First-principles data

| formula | space group | functional | calculated lowest direct bandgap [eV] |
|---|---|---|---|
| CaAgSF | P4/nmm | r²SCAN | 1.71 |
| TaOBr₃ (tantalum oxide tribromide) | I4/mmm, tetragonal | r²SCAN | 1.91 |